First-principles data

formula, space group, method, remark, result
PbTiO3, P2/c, r²SCAN, -, conventional cell volume (Z = 2) 170.5 Å³; volume per atom 17.05 Å³
CuAgHgSnS₂Se₂, "P1, #1", r²SCAN, -, cell volume V (Z = 2) 392.6 Å³
CuS₂C₂O₆H₆, "P1̄, #2", rev-vdW-DF2, -, unit-cell volume (Z = 1) 191.3 Å³; volume per atom 11.26 Å³
B2 PtTi, Pm-3m, GGA-PBEsol, -, conventional cell volume 30.96 Å³; number of formula units Z 1
Zn-Sn-Bi compound ZnSn₂Bi, "R3m, #160", PET-MAD-S 1.6 (machine-learned potential), -, "volume of the conventional unit cell (hexagonal axes, 12 atoms) 325.0 Å³; volume per atom 27.08 Å³"
Ta-Al compound TaAl₆, "I4/mmm, #139", EAM (force field), doubtful: it relaxed to a cell whose proportions differ from the given one's by over 8%, unit cell volume 237.0 Å³; number of atoms in the cell 14
CoNiCuAl3, P3m1, GGA-PBEsol, -, unit cell volume 71.56 Å³; number of atoms in the cell 6
HfW₃Si₃Ge, "Pm, #6", GGA-PBE, -, volume of the unit cell 123.0 Å³; number of atoms in the cell 8
LaRu₂P₂ (lanthanum ruthenium phosphide), "I4/mmm, #139", BLYP, -, conventional cell volume (Z = 2) 191.0 Å³
Cs₃CoH₆ (cesium cobalt hydride), "Fm3̄m, #225", GGA-PBEsol, -, cell volume V 672.9 Å³; number of formula units Z 4
SrPbZrHfO₆, "I4̄, #82", MACE-MPA-0+D3(BJ) (machine-learned potential), -, unit cell volume 281.2 Å³; number of atoms in the cell 20
Cs₂Ce₃Br₈ (cesium cerium bromide), "P1̄, #2", r2SCAN+U, -, cell volume V (13 atoms) 538.3 Å³; volume per atom 41.41 Å³
BaRh₂Sb (barium rhodium antimonide), "R3̄m, #166", r²SCAN, -, unit cell volume (hexagonal axes) 296.8 Å³; number of formula units Z 3
La-Cu-Sn compound LaCuSn, "P6₃mc, #186", r²SCAN, doubtful: this method may have relaxed the cell to another structure than the given one, volume of the unit cell 151.0 Å³; number of formula units Z 2
BaAlBO₄, "P31c, #159", r²SCAN, -, unit cell volume (14 atoms) 177.8 Å³
AuC₄N₃, "Ima2, #46", r2SCAN+D3(BJ), -, cell volume V 497.0 Å³; number of atoms in the cell 32; volume per atom 15.53 Å³